First-principles data

Within DFT (PBEsol), Ag₃PtGa₃Ge₂ (P-62m) is found to have a unit cell volume (Z = 1) of 154.6 Å³.
Within DFT (PBE), ordered Ba₀.₅Sr₀.₅HfO₃ (I-42m) is found to have a unit cell volume (20 atoms) of 288.8 Å³.
Within HSEsol, Hf₂CN (Pnnm) is found to have a unit cell volume (8 atoms) of 94.68 Å³ and a volume per atom of 11.83 Å³.
Within DFT (PBEsol), Ta₃Nb₃W₄Mo₄ (Cmmm) is found to have a unit cell volume of 456.0 Å³ and a number of formula units Z of 2.
Ba₃ZnNb₂O₉ (P-3m1) was studied in r2SCAN meta-GGA, where its unit cell volume equals 206.4 Å³, its number of atoms in the cell equals 15 and its volume per atom equals 13.76 Å³.
Within HSE06 hybrid DFT, CaCo2P2 (I4/mmm) is found to have a unit cell volume (Z = 2) of 139.3 Å³ and a volume per atom of 13.93 Å³.
YRuGa₅ (P4/mmm) was studied in HSE06 hybrid DFT, where its unit cell volume (7 atoms) equals 126.5 Å³ and its volume per atom equals 18.07 Å³.
Within MACE-MPA-0 (machine-learned potential), Li2HgSiSe3Te (Cm) is found to have a unit cell volume (16 atoms) of 421.2 Å³ and a volume per atom of 26.32 Å³.
Within r2SCAN+rVV10, B3N3H6 (P43212) is found to have a unit cell volume (48 atoms) of 434.4 Å³.
Within vdW-DF2, LuAu2 (I4/mmm) is found to have a unit cell volume (Z = 2) of 134.7 Å³.
Within r2SCAN meta-GGA, SrMgFe₂ (I4/mmm) is found to have a unit cell volume (16 atoms) of 379.5 Å³ and a volume per atom of 23.72 Å³.
Sr₅La₂Pd₁₇ (Cmm2) was studied in r2SCAN meta-GGA, where its unit cell volume (48 atoms) equals 948.0 Å³.
Within DFT (PBEsol), Cs₂FeSe₂O₆ (R-3m) is found to have a unit cell volume (hexagonal axes) of 565.6 Å³ and a number of formula units Z of 3.
Ca₃Cu₄Ge (I4/mcm) was studied in r2SCAN meta-GGA, where its unit cell volume equals 690.6 Å³ and its number of atoms in the cell equals 32.
ZrAgZnSn (Pmmm) was studied in r2SCAN meta-GGA, where its unit cell volume (Z = 1) equals 76.32 Å³ and its volume per atom equals 19.08 Å³.
Pd₃InAs₃ (P2₁) was studied in r2SCAN+rVV10, where its unit cell volume equals 1006 Å³ and its number of formula units Z equals 8.
Within DFT (PBEsol), TiMoCo3Al3 (R-3m) is found to have a unit cell volume (hexagonal axes) of 308.2 Å³ and a number of atoms in the cell of 24.
Sc₂Mg₂Ag₂AuTl (P-4m2) was studied in r2SCAN meta-GGA, where its unit cell volume (Z = 1) equals 156.2 Å³ and its volume per atom equals 19.53 Å³.
CuAlS2 (Pmn21) was studied in CHGNet 0.3.0+D3(BJ) (machine-learned potential), where its unit cell volume (Z = 2) equals 143.9 Å³.
CsScSe2 (R-3m) was studied in r2SCAN meta-GGA, where its unit cell volume (hexagonal axes) equals 351.4 Å³ and its number of formula units Z equals 3.
Hg₅ZnSe₂Te₄ (P3m1) was studied in r2SCAN+SOC, where its unit cell volume equals 384.4 Å³ and its number of formula units Z equals 1.
Within r2SCAN meta-GGA, CaCdGa₃ (I-4m2) is found to have a unit cell volume (10 atoms) of 209.0 Å³.
Within r2SCAN meta-GGA, Zr₃Ga₂N₂ (R-3m) is found to have a unit cell volume (hexagonal axes, Z = 3) of 323.2 Å³.
Within DFT (PBEsol), Mn2Fe3Pd3Ni2 (P4mm) (remark: not the ground state) is found to have a unit cell volume (Z = 1) of 126.7 Å³.